ScNb<sub>2</sub>O<sub>6</sub> [P2<sub>1</sub>/c] was studied in DFT-r2SCAN, where its D<sub>calc</sub> equals 5.06 g/cm3, its ΔE vs. competing phases equals 41 meV/atom and its cohesive energy of the solid equals 6.88 eV per atom. Within r2SCAN+rVV10 with HSE06 band edges, the GaP(110)/rhombohedral LaAlO<sub>3</sub>(10-14) heterointerface is found to have a VBO (GaP relative to LaAlO<sub>3</sub>) of 3.46 eV and a CBO (GaP relative to LaAlO<sub>3</sub>) of 0.429 eV. Within PBE0, a hafnium–oxygen divacancy (V<sub>Hf</sub>–V<sub>O</sub>) in ordered Hf<sub>0.5</sub>Zr<sub>0.5</sub>O<sub>2</sub> [Pc] (alloy with ordered site occupancy) (remark: the host may rearrange around v_Hf–v_O(0)) is found to have a (-2/0) defect level above the top of the valence band of 1.87 eV. Within GFN1-xTB (tight binding), ordered NbWS<sub>3.5</sub>Se<sub>0.5</sub> [P3m1] (remark: doubtful: it relaxed to a cell whose proportions differ from the given one's by over 8%) is found to have a density of electronic states g(E) within roughly 0.4 eV on either side of the Fermi level of 0.558 states/eV per atom. Within DFT-r2SCAN, Mo<sub>2</sub>Sn<sub>3</sub>Sb [Fmm2] is found to have a calculated band gap of 0.00 eV. The Ca vacancy in Ca<sub>4</sub>MgSi<sub>2</sub>N<sub>6</sub> [Fddd] (16g site at (0.12, 0.12, 0.47)) was studied in r2SCAN with HSE06 band edges (remark: further charges may be stable), where its zero-phonon line for electron capture in charge state -1 equals 3.04 eV, its lattice relaxation energy for electron capture by the -1 charge state equals 0.57 eV, its mean phonon energy ħω for electron capture at q = -1 equals 69 meV, its lower limit on the Huang–Rhys factor for electron capture by a center of charge -1 equals 8.3, its configuration-coordinate crossing-point barrier for electron capture by the -1 charge state equals 2.67 eV and its vertical emission energy for radiative electron capture by the -1 state equals 2.47 eV. Lu<sub>4</sub>SbSe<sub>3</sub> [I4/mmm] was studied in r2SCAN+SOC, where its density of electronic states g(E) within roughly 0.2 eV on either side of the Fermi level equals 0.423 states/eV per atom. SiSb<sub>4</sub>Te<sub>7</sub> [P-3m1] was studied in r2SCAN+rVV10, where its bulk elastic modulus equals 32 GPa. Within r2SCAN with HSE06 band edges, an Al atom occupying a Mg lattice site in tilasite (CaMg(AsO<sub>4</sub>)F) is found to have a N<sub>unpaired</sub> (q = +1) of 0.00, a N<sub>unpaired</sub> (q = 0) of 1 and a N<sub>unpaired</sub> (q = -1) of 0.00. C<sub>10</sub>H<sub>10</sub>BiN<sub>11</sub> [Cmc2<sub>1</sub>] was studied in r2SCAN+rVV10, where its Bader volume averaged over Bi sites equals 19.9 Å³, its Bader volume averaged over C sites equals 10.9 Å³, its Bader volume averaged over N sites equals 14.3 Å³ and its Bader volume averaged over H sites equals 6.3 Å³. arsenopyrite-type RuSbTe [P2<sub>1</sub>/c] was studied in DFT-r2SCAN, where its low-frequency dielectric constant equals 30.2. Y2Rh2Ge [C2/c] was studied in DFT-r2SCAN, where its unscreened intraband plasma energy equals 3.02 eV, its smallest eigenvalue of the unscreened plasma frequency tensor equals 2.19 eV, its lowest volume plasmon energy E<sub>p</sub> equals 13.95 eV, its solar absorptivity of the opaque material equals 45 %, its daylight transmittance of a 10 nm film equals 28 % and its hyperbolic bandwidth equals 0.00 eV.